Formula, Symmetry, System, Functional, Remark, Direction-averaged Drude plasma frequency [eV], Basal-plane Drude plasma energy ħω_p [eV], c-axis Drude plasma frequency [eV]
Nb2C, P-3m1, at 3 GPa, PBEsol, doubtful, 3.392, 3.351, 3.473